## Ba2AuP in I41/amd
strained cells' stresses (r2SCAN+rVV10) results
longitudinal modulus, as AMSET was given it: 51 GPa

## chalcopyrite CuGaTe2, temperature: 600, bands: hse06, carriers: holes, doping: 19
strained cells' stresses (r2SCAN) results
longitudinal modulus, as AMSET was given it: 92 GPa

## In1 S6 Sc3 in R3
strained cells' stresses (r2SCAN) results
longitudinal modulus, as AMSET was given it: 130 GPa

## C3 Sc4 in I-43d
strained cells' stresses (r2SCAN+rVV10) results
longitudinal modulus, as AMSET was given it: 221 GPa

## Cu9 Sc5 Se12 in Pm
strained cells' stresses (r2SCAN+rVV10) results
longitudinal modulus, as AMSET was given it: 119 GPa

## As2 Pt1 Sr4 in I-42d, temperature: 600, bands: hse06, carriers: electrons, doping: 19
strained cells' stresses (r2SCAN) results
longitudinal modulus, as AMSET was given it: 71 GPa

## Ag1 Ga1 Mg2 Se4 in Pmn2_1, temperature: 900, bands: hse06, carriers: holes, doping: 19
strained cells' stresses (r2SCAN+rVV10) results
longitudinal modulus, as AMSET was given it: 77 GPa

## kermesite (Sb2OS2) in P-1
strained cells' stresses (r2SCAN+rVV10) results
longitudinal modulus, as AMSET was given it: 52 GPa

## Ge1 K2 Se4 in P2_1/c
strained cells' stresses (r2SCAN+rVV10) results
longitudinal modulus, as AMSET was given it: 29 GPa

## Cs2 P2 S6 in Immm
strained cells' stresses (r2SCAN+rVV10) results
longitudinal modulus, as AMSET was given it: 21 GPa